Task: estimate the HSE12s+SOC result for CoNiCuSn2 (P3m1) (remark: doubtful: the cell isn't fully relaxed).
Answer: volume of the unit cell 82.11 Å³ and number of atoms in the cell 5

Task: estimate the CHGNet 0.3.0 (machine-learned potential) result for Ba2O9SrTi3 (Cmmm, orthorhombic).
Answer: volume of the unit cell 385.4 Å³ and number of formula units Z 2

Q: What does PET-OMat-S (machine-learned potential) give for Ga2La (Fd-3m, cubic)?
A: The volume of the unit cell is 531.2 Å³ and the number of formula units Z is 8.

Q: What does DFT (LDA) give for AlGaMg6 (P4/mmm, tetragonal)?
A: The volume of the unit cell is 158.4 Å³ and the number of formula units Z is 1.

Q: What does r²SCAN+rVV10 give for CsIBr2 (Pnma)?
A: The volume of the unit cell is 632.6 Å³, the number of formula units Z is 4 and the volume per atom is 39.54 Å³.

Q: What does PET-OMAD-S (machine-learned potential) give for In3N2P (P3m1, trigonal)?
A: The volume of the unit cell (6 atoms) is 110.6 Å³.

Task: estimate the DFT-PBE result for Hf2GeO6 (C2/c).
Answer: volume of the unit cell 401.8 Å³ and number of atoms in the cell 36

Task: estimate the DFT (r2SCAN) result for antifluorite Na2O.
Answer: volume of the unit cell 165.1 Å³ and number of formula units Z 4

Task: estimate the CHGNet 0.3.0 (machine-learned potential) result for tetragonal perovskite BaO3Ti.
Answer: volume of the unit cell 67.25 Å³ and number of atoms in the cell 5

Q: What does DFT (r2SCAN) give for Na2O3Ti (Fddd, orthorhombic)?
A: The volume of the unit cell is 1029 Å³ and the number of formula units Z is 16.

Task: estimate the DFT (r2SCAN) result for K4Rb2S3 (C2/m, monoclinic).
Answer: volume of the unit cell 1282 Å³, number of atoms in the cell 36 and volume per atom 35.62 Å³

Q: What does MACE-MPA-0 (machine-learned potential) give for Hg3Mg3SSe5 (P31m, trigonal)?
A: The volume of the unit cell (Z = 1) is 340.9 Å³.